First-principles data

compound	space group	system	theory	remark	result
MgS	R3m	Fe on Mg's site, site 3a at 0 0 0, in the growth that favours it most	r2SCAN with HSE06 band edges	-	charge-state +1 formation energy (EF at the VB maximum) -1.39 eV; charge-state 0 formation energy (EF at the VB maximum) 0.41 eV; charge-state -1 formation energy (EF at the VB maximum) 4.46 eV
monoclinic ordered ZrSe0.5S1.5	C2/m	interstitial S, optimal growth conditions for forming the defect	r2SCAN+rVV10 with HSE06 band edges	further charges may be stable	charge-state 0 formation energy (EF at the VB maximum) 1.39 eV; charge-state -1 formation energy (EF at the VB maximum) 3.01 eV; charge-state -2 formation energy (EF at the VB maximum) 3.57 eV
hexagonal BaGeSi3O9	P-6c2	interstitial O, optimal growth conditions for forming the defect	r2SCAN with HSE06 band edges	further charges may be stable	charge-state 0 formation energy (EF at the VB maximum) 3.56 eV; charge-state -1 formation energy (EF at the VB maximum) 6.08 eV; charge-state -2 formation energy (EF at the VB maximum) 8.87 eV
Hg2ZnS3	Cmc21	Li on Zn's site, in the growth that favours it most	r2SCAN with HSE06 band edges	-	charge-state +1 formation energy (EF at the VB maximum) 0.38 eV; charge-state -1 formation energy (EF at the VB maximum) 1.01 eV
tetragonal SrZnAsF	P4/nmm	O replacing As, optimal growth conditions for forming the defect	r2SCAN with HSE06 band edges	further charges may be stable	charge-state +1 formation energy (EF at the VB maximum) 0.95 eV; charge-state 0 formation energy (EF at the VB maximum) 1.98 eV; charge-state -1 formation energy (EF at the VB maximum) 2.92 eV
orthorhombic Mg2CdSeS2	Cmc21	F replacing S, optimal growth conditions for forming the defect	r2SCAN+rVV10 with HSE06 band edges	-	charge-state +1 formation energy (EF at the VB maximum) -0.70 eV; charge-state -1 formation energy (EF at the VB maximum) 4.59 eV
monoclinic ordered SiSe0.5S1.5	Cm	F replacing Se, optimal growth conditions for forming the defect	r2SCAN+rVV10 with HSE06 band edges	-	charge-state +1 formation energy (EF at the VB maximum) 0.48 eV; charge-state 0 formation energy (EF at the VB maximum) 1.77 eV; charge-state -1 formation energy (EF at the VB maximum) 4.18 eV
cubic Mg6GeO8	Fm-3m	Al replacing Mg, optimal growth conditions for forming the defect	r2SCAN with HSE06 band edges	further charges may be stable	charge-state +1 formation energy (EF at the VB maximum) -2.74 eV; charge-state -1 formation energy (EF at the VB maximum) 9.36 eV
monoclinic BaBi2B4O10	P21/c	interstitial O, optimal growth conditions for forming the defect	r2SCAN with HSE06 band edges	-	charge-state +2 formation energy (EF at the VB maximum) 0.85 eV; charge-state +1 formation energy (EF at the VB maximum) 1.49 eV; charge-state 0 formation energy (EF at the VB maximum) 2.52 eV; charge-state -1 formation energy (EF at the VB maximum) 4.76 eV; charge-state -2 formation energy (EF at the VB maximum) 6.71 eV
hexagonal Al4SiC4	P63mc	C on the Al site, lattice site 2a (0 0 0), growth environment most favourable for its incorporation	r2SCAN with HSE06 band edges	further charges may be stable	charge-state +1 formation energy (EF at the VB maximum) 1.81 eV
monoclinic Cs3Pr2PmS6	C2/m	Mg replacing Pm, optimal growth conditions for forming the defect	r2SCAN+rVV10 with HSE06 band edges	further charges may be stable	charge-state +3 formation energy (EF at the VB maximum) -0.18 eV; charge-state +2 formation energy (EF at the VB maximum) 0.57 eV; charge-state +1 formation energy (EF at the VB maximum) 0.93 eV; charge-state -1 formation energy (EF at the VB maximum) 2.53 eV
orthorhombic disilicon dinitride oxide	Cmc21	Ti in an interstitial position, optimal growth conditions for forming the defect	r2SCAN with HSE06 band edges	-	charge-state +3 formation energy (EF at the VB maximum) -3.47 eV; charge-state +2 formation energy (EF at the VB maximum) -2.53 eV; charge-state 0 formation energy (EF at the VB maximum) 5.86 eV; charge-state -1 formation energy (EF at the VB maximum) 10.95 eV; charge-state -3 formation energy (EF at the VB maximum) 22.79 eV; charge-state -4 formation energy (EF at the VB maximum) 29.77 eV
ScAl3C3	P63/mmc	Mg on Sc's site, in the growth that favours it most	r2SCAN with HSE06 band edges	-	charge-state 0 formation energy (EF at the VB maximum) 0.47 eV; charge-state -1 formation energy (EF at the VB maximum) 0.47 eV
triclinic Ca2(Se2O5)(SeO3)	P-1	N replacing O, most favourable growth environment for this defect, position 2i, (x, y, z) = (0.25, 0.07, 0.96)	r2SCAN with HSE06 band edges	-	charge-state +3 formation energy (EF at the VB maximum) 0.39 eV; charge-state +2 formation energy (EF at the VB maximum) 0.94 eV; charge-state +1 formation energy (EF at the VB maximum) 2.15 eV; charge-state 0 formation energy (EF at the VB maximum) 3.81 eV; charge-state -1 formation energy (EF at the VB maximum) 6.12 eV
monoclinic AuSbO3	C2/m	O vacancy, 4i, frac. coords. 0.45 0 0.68, atomic μ fixed by the host's decomposition phases	r2SCAN with HSE06 band edges	The perfect crystal gains by a distortion that a defect or a carrier set off in another calculation, so it is probably unstable at 0 K, and these numbers are for the undistorted form	charge-state 0 formation energy (EF at the VB maximum) 2.82 eV; charge-state -1 formation energy (EF at the VB maximum) 3.61 eV
arsenopyrite-type rhodium diphosphide	P21/c	Ge replacing P, Wyckoff position 4e (0.34, 0.62, 0.13), at the chemical potential limit most favorable to the defect	r2SCAN with HSE06 band edges	-	charge-state 0 formation energy (EF at the VB maximum) 0.84 eV; charge-state -1 formation energy (EF at the VB maximum) 0.85 eV